Within EAM (force field), TaPt2Ni (I4/mmm, tetragonal) (remark: doubtful: it relaxed to a cell whose proportions differ from the given one's by over 8%) is found to have a conventional cell volume (8 atoms) of 115.5 Å³.
Within r2SCAN+rVV10, InAlSe2S (Cmc21) is found to have a conventional cell volume (Z = 4) of 491.4 Å³ and a volume per atom of 24.57 Å³.
CeHg2O2F4 (P-3m1, trigonal) was studied in r2SCAN+rVV10, where its conventional cell volume (9 atoms) equals 123.9 Å³ and its volume per atom equals 13.77 Å³.
Sc2CSb (P63/mmc, hexagonal) was studied in HISS, where its conventional cell volume (8 atoms) equals 142.3 Å³.
TaC (R3m, rhombohedral) was studied in PET-OMat-S (machine-learned potential), where its conventional cell volume (hexagonal axes, 24 atoms) equals 342.5 Å³.
Within r2SCAN+rVV10, K2Sc2GeTe5 (R3m) is found to have a conventional cell volume (hexagonal axes, Z = 3) of 931.2 Å³.
Within r2SCAN+U, ZnNi9O4(OH)8F4 (P2/m) is found to have a conventional cell volume of 293.8 Å³ and a number of atoms in the cell of 34.
wurtzite GaN (P63mc) was studied in r2SCAN, where its conventional cell volume equals 45.76 Å³, its number of formula units Z equals 2 and its volume per atom equals 11.44 Å³.